Computed values

Y2SiO4Se (Pbcm)
functional: r2SCAN
shear modulus μ: 66.3 GPa
elastic modulus: 167 GPa
negative ratio of transverse to axial strain: 0.26
density ρ: 5.14 g/cm³
modulus of hydrostatic compression: 117 GPa
universal anisotropy index A^U: 0.10
expt.: density 5.187 g/cm³ (orthorhombic, calculated from X-ray cell)

AlSiS (R-3m)
functional: HSE06
computed smallest valence-to-conduction band separation at the same k-point: 2.17 eV

Li2Rb2SiO4 (P-1)
functional: r2SCAN
Fröhlich coupling constant α for electrons: 3.50
binding energy of the electron polaron: 150 meV
electron polaron mass: 1.0 mₑ
hole Fröhlich coupling constant: 12.3
average energy of the polar longitudinal-optic modes: 41 meV

Li7Pb2 (P-3m1)
functional: r2SCAN
remark: metallic, and in good metals electrons carry most of the heat
B/G: 1.26
longitudinal speed of sound: 3.39 km s⁻¹
shear sound velocity: 2.10 km s⁻¹
average sound velocity: 2.32 km s⁻¹
Debye temperature T_D: 261 K
κ_L,min: 0.61 W/(m K)

Pb4RbCs3I12 (Pm)
functional: PBEsol
atomic volume: 43 Å3/atom

Sc4CaS6 (Cmcm)
functional: r2SCAN
absorption cross section per unit volume of a small sphere in water from 400 to 700 nm: 4.9 μm²/μm³
absorption cross section per unit volume of a small sphere in water from 700 to 1350 nm: 22 μm²/μm³

SnHgCu2SeTe3 (Ama2)
functional: HSE06
remark: doubtful: it includes the strain energy of another functional's geometry
enthalpy of formation: -0.3 eV atom⁻¹

Cd3Hg2Se4Te (P1), Al substituting for Hg (next to 2 Se and 2 Te), 1 in 6
functional: r2SCAN+D3(BJ)
remark: doubtful: it includes the strain energy of another functional's geometry
ΔE_sub: -0.7 eV

film of cubic C (100) on Ruddlesden-Popper Ba2ZrS4 (001)
functional: r2SCAN+rVV10
work of separation: 0.78 J/m²
shortest nearest-neighbor distance across the interface: 1.85 angstrom
interface dipole: 2.34 eV

farringtonite (Mg3P2O8), (011) surface
functional: r2SCAN
surface formation energy: 0.8 J/m²

PtAlSi (F-43m), interstitial H
functional: PBEsol
H–host binding energy for a single guest atom: -0.79 eV
volume change on inserting one H atom: 3.2 Å3
change in total magnetization of the cell upon insertion of one H atom: 0.00 μ_B

Li6MnV3P6O24 (P1)
functional: r2SCAN+U
energy above the ground-state hull: 21 meV/atom
density ρ: 2.99 g/cm³

AlPtPd2 (P4/mmm)
functional: HSE06
second-order elastic constant C13: 174.8 GPa
second-order elastic constant C33: 237.1 GPa
second-order elastic constant C44: 92.78 GPa
Poisson's ratio (Voigt–Reuss–Hill average): 0.357
isotropic aggregate V_P: 4.697 km s⁻¹
v_t (polycrystal): 2.217 km s⁻¹

Pt2W (I4/mmm)
functional: LDA
remark: doubtful
average band velocity magnitude at E_F: 2.391 10⁵ m/s

Sn2Al2KRb (P4mm)
functional: r2SCAN
avg. Bader charge (Rb): 0.70 e
avg. Bader charge (K): 0.74 e
avg. Bader charge (Al): 0.80 e
avg. Bader charge (Sn): -1.51 e

AlN (P42/mnm), Ti substitutional on Al
functional: r2SCAN with HSE06 band edges
(0/+) thermodynamic transition level above the valence band edge: 3.69 eV
(0/+) thermodynamic transition level below the conduction band edge: 1.52 eV

CuCr2O7·2H2O (P21/c)
functional: r2SCAN+rVV10
μ_0M_s: 0.069 T

LiAcS2O8 (P-3m1)
functional: r2SCAN
V_zz at the S nucleus: 1.50 ×10²¹ V/m²
EFG asymmetry parameter η at the S site: 0.00
S quadrupolar coupling constant C_Q (absolute value): 2.51 MHz
maximum sulfur nuclear quadrupole resonance (NQR) frequency: 1.26 MHz

ZnHgSe2 (I-42d), Se interstitial, optimal growth conditions for forming the defect
functional: r2SCAN+rVV10 with HSE06 band edges
defect formation energy E^f for a mid-gap Fermi level: 1.80 eV

Y2MoO12Se3 (P-1), Mo interstitial, optimal growth conditions for forming the defect
functional: r2SCAN with HSE06 band edges
formation energy (charge 0, Fermi level at VBM): 6.76 eV
formation energy (charge -1, Fermi level at VBM): 10.27 eV
formation energy (charge -3, Fermi level at VBM): 17.96 eV
formation energy (charge -4, Fermi level at VBM): 22.35 eV

L-Mg2NF (001) on tetragonal BaTiO3 (100)
functional: r2SCAN+rVV10 with HSE06 band edges
VBO (Mg2NF relative to BaTiO3): 0.855 eV
CBO (Mg2NF relative to BaTiO3): 1.24 eV

InGa2AlP4 (P-42m), -0.5% biaxial strain in the (001) plane
functional: r2SCAN
lattice parameter a: 5.534 angstrom
lattice parameter c: 5.606 angstrom
density ρ: 3.919 g/cm³
average nearest-neighbor distance: 2.391 angstrom
shortest bond length from In to its first coordination sphere: 2.508 angstrom
largest In–ligand distance in the first coordination shell: 2.508 angstrom

InCuGeSe4 (I-4), holes
functional: r2SCAN+SOC
remark: The undoped crystal's own electrons and holes change the coefficient by 10 μV/K or more up to 10¹⁸ per cm³ at 900 K, and the second set's often at heavier doping and lower temperature too. Those values hang on the gap, and on giving electrons and holes the same relaxation time. r2SCAN usually makes a gap too narrow. HSE06 gives these bands a gap of 1.64 eV
absolute Seebeck coefficient S(T = 600 K) at doping level N = 1e+18 cm⁻³: 680 μV K⁻¹
absolute Seebeck coefficient S(T = 600 K) at doping level N = 1e+19 cm⁻³: 484 μV K⁻¹
absolute Seebeck coefficient S(T = 600 K) at doping level N = 1e+20 cm⁻³: 299 μV K⁻¹
absolute Seebeck coefficient S(T = 600 K) at doping level N = 1e+21 cm⁻³: 148 μV K⁻¹

Gd5Ge3C (P63/mcm)
functional: r2SCAN
avg. Bader charge (Gd): 1.48 e
avg. Bader charge (Ge): -1.80 e
avg. Bader charge (C): -1.98 e

MoCaTlCl6 (P-31c)
functional: HSE06
computed smallest valence-to-conduction band separation at the same k-point: 3.72 eV

Ti2C (Fd-3m), dilute Sb impurity
functional: r2SCAN
remark: it replaces Ti; with a chemical potential of 0.0 eV for the replaced atom
heat of solution with respect to the pure elemental solute: 3.18 eV

PdRuZr2Sb2 (I-42d), holes
functional: r2SCAN+SOC
remark: The undoped crystal's own electrons and holes change the coefficient by 10 μV/K or more up to 10¹⁹ per cm³ at 900 K, and the second set's often at heavier doping and lower temperature too. Those values hang on the gap, and on giving electrons and holes the same relaxation time. HSE06 gives these bands a gap of 1.14 eV
absolute Seebeck coefficient S(T = 900 K) at doping level N = 1e+18 cm⁻³: 272 μV K⁻¹
absolute Seebeck coefficient S(T = 900 K) at doping level N = 1e+19 cm⁻³: 585 μV K⁻¹
absolute Seebeck coefficient S(T = 900 K) at doping level N = 1e+20 cm⁻³: 406 μV K⁻¹
absolute Seebeck coefficient S(T = 900 K) at doping level N = 1e+21 cm⁻³: 221 μV K⁻¹

Mg5Rh6Bi (Cmmm)
functional: r2SCAN
worst-axis ρ_0λ: 14.2 ×10⁻¹⁶ Ω m²

ZnCuIrBa (R3m)
functional: r2SCAN
B_0: 70 GPa

CaV2O4 (Fd-3m)
functional: r2SCAN
density ρ: 4.104 g/cm³
average nearest-neighbor distance: 2.057 angstrom
lattice parameter a: 8.735 angstrom
average distance from the Ca site to its 4 nearest neighbors: 2.163 angstrom

CaCu4P2 (P42/mnm)
functional: r2SCAN
DOS at E_F: 0.17 per eV per atom

VTa9O25 (I-4), holes
functional: r2SCAN+SOC
remark: The holes are so heavy that they may hop rather than move in bands, which the calculation assumes
absolute Seebeck coefficient S(T = 600 K) at doping level N = 1e+18 cm⁻³: 782 μV K⁻¹
absolute Seebeck coefficient S(T = 600 K) at doping level N = 1e+19 cm⁻³: 584 μV K⁻¹
absolute Seebeck coefficient S(T = 600 K) at doping level N = 1e+20 cm⁻³: 387 μV K⁻¹
absolute Seebeck coefficient S(T = 600 K) at doping level N = 1e+21 cm⁻³: 199 μV K⁻¹